Q: What does r2SCAN+rVV10 give for BaYCuTe3 (P21/m)?
A: The K/G is 1.83, the longitudinal sound velocity vL is 3.43 km/s, the shear-wave speed cs is 1.92 km/s, the average acoustic velocity is 2.14 km/s, the Debye temperature is 200 K and the minimal lattice thermal conductivity (k_min) is 0.40 W m⁻¹ K⁻¹.

Q: What does r²SCAN give for TiPdZn6 (Amm2) (remark: metallic, and in good metals electrons carry most of the heat)?
A: The K/G is 2.90, the longitudinal sound velocity vL is 4.58 km/s, the shear-wave speed cs is 2.23 km/s, the average acoustic velocity is 2.50 km/s, the Debye temperature is 306 K and the minimal lattice thermal conductivity (k_min) is 0.85 W m⁻¹ K⁻¹.

Q: What does r2SCAN+rVV10 give for CuTeSe4 (P2/c, monoclinic) (remark: metallic, and in good metals electrons carry most of the heat)?
A: The K/G is 2.32, the longitudinal sound velocity vL is 3.16 km/s, the shear-wave speed cs is 1.66 km/s, the average acoustic velocity is 1.85 km/s, the Debye temperature is 188 K and the minimal lattice thermal conductivity (k_min) is 0.42 W m⁻¹ K⁻¹.

Task: estimate the r²SCAN result for NiRuS4 (P2_1/c, monoclinic).
Answer: K/G 1.35, longitudinal sound velocity vL 7.00 km/s, shear-wave speed cs 4.27 km/s, average acoustic velocity 4.71 km/s, Debye temperature 568 K and minimal lattice thermal conductivity (k_min) 1.4 W m⁻¹ K⁻¹

Task: estimate the r²SCAN result for Zr3Co3Ga (Cmcm, orthorhombic) (remark: metallic, and in good metals electrons carry most of the heat).
Answer: K/G 3.61, longitudinal sound velocity vL 5.27 km/s, shear-wave speed cs 2.37 km/s, average acoustic velocity 2.67 km/s, Debye temperature 317 K and minimal lattice thermal conductivity (k_min) 0.88 W m⁻¹ K⁻¹

Task: estimate the r²SCAN result for Cu2MgCr4S8 (R-3m, rhombohedral).
Answer: K/G 1.77, longitudinal sound velocity vL 6.47 km/s, shear-wave speed cs 3.67 km/s, average acoustic velocity 4.08 km/s, Debye temperature 474 K and minimal lattice thermal conductivity (k_min) 1.2 W m⁻¹ K⁻¹

Task: estimate the r²SCAN result for Nb2VFe5B2 (P4/mbm) (remark: metallic, and in good metals electrons carry most of the heat).
Answer: K/G 1.34, longitudinal sound velocity vL 6.74 km/s, shear-wave speed cs 4.12 km/s, average acoustic velocity 4.55 km/s, Debye temperature 609 K and minimal lattice thermal conductivity (k_min) 1.7 W m⁻¹ K⁻¹

Q: What does r2SCAN+U give for Li2NiW2O8 (P-1, triclinic)?
A: The K/G is 1.87, the longitudinal sound velocity vL is 5.54 km/s, the shear-wave speed cs is 3.10 km/s, the average acoustic velocity is 3.45 km/s, the Debye temperature is 472 K and the minimal lattice thermal conductivity (k_min) is 1.4 W m⁻¹ K⁻¹.